| Crystal | Symmetry | System | Method | Surface electron affinity [eV] |
|---|---|---|---|---|
| ScAgSe2 | P-3m1 | (10-10) surface, 10.0 Å film | LAK | 4.4 |
| Cd3Se2Te(010) | #44 | 19.8 Å film | vdW-DF-cx | 4.7 |
| Ni2TiNa2S4(010) | #12 | 3.5 Å film | r2SCAN | 4.4 |
| GaCuTeSe(101) | #24 | Cu termination above Se, from the bulk band edges | r2SCAN+rVV10 | 4.4 |
| defect zinc-blende Si3P4(100) | - | Si termination above 2 P, from the bulk band edges | r2SCAN | 4.5 |
| WSiO5(10-1) | #15 | a half layer of SiO termination above O, from the bulk band edges | r2SCAN | 6.5 |
| HgAgRbTe2(100) | #12 | 6.9 Å film | HSE06 | 2.9 |
| V2CaBa2O8(01-15) | #166 | O termination above 2 O, O and Ba2CaV2, from the bulk band edges | r2SCAN | 2.5 |